Simulation summary

According to r2SCAN+rVV10, IS2Tl5 (I4/mcm, no. 140) has an electron effective mass of 0.26 m_e.

At the r2SCAN+rVV10 level, Tl4V2O7 (R-3m) shows an electron effective mass of 1.23 m_e.

At the r2SCAN+D4 level, TaMoSe3Br (P3m1) shows an electron effective mass of 0.77 m_e.

At the LDA (VWN) level, cubic AlP (+3% biaxial strain in the (001) plane, other dimensions held) (remark: doubtful: the result may have an error that comes from the set-up or the analysis) shows an electron effective mass of 0.36 m_e.

According to GLLB-SC, S4SnZr (I-4, no. 82) has an electron effective mass of 0.66 m_e.

According to r2SCAN+D4, RhOCl (Pmmn) has an electron effective mass of 0.80 m_e.

According to DFT (PBEsol), zinc-blende AsB (+2.4% biaxial strain in the (001) plane) has an electron effective mass of 0.30 m_e.

At the DFT-LDA level, cristobalite-type BO4P (I-4, no. 82) (+1% biaxial strain in the (001) plane) shows an electron effective mass of 0.67 m_e.

According to DFT (PBEsol), RbKCd2F6 (Fm-3m) has an electron effective mass of 0.43 m_e.

According to DFT (PBEsol), YGaAl2O6 (R32) has an electron effective mass of 0.36 m_e.

At the r2SCAN+rVV10 level, AgSTl (Pnma, no. 62) shows an electron effective mass of 0.37 m_e.

At the r2SCAN+D4 level, Cu5I6Li (P3m1, no. 156) shows an electron effective mass of 0.26 m_e.

As measured, unstrained O2Sn (P42/mnm) has an electron mass of 0.3 m_e (density-of-states). At the DFT-LDA level, rutile O2Sn (-1.6% biaxial strain in the (001) plane) shows an electron effective mass of 0.19 m_e.

At the r2SCAN meta-GGA level, C2K2O6Sr (R-3m, no. 166) shows an electron effective mass of 0.69 m_e.

At the r2SCAN meta-GGA level, beta-Li3Sb shows an electron effective mass of 0.37 m_e.

According to PBE+D3(BJ), BeTe (F-43m, no. 216) (+0.5% uniaxial strain along [111]) has an electron effective mass of 0.29 m_e.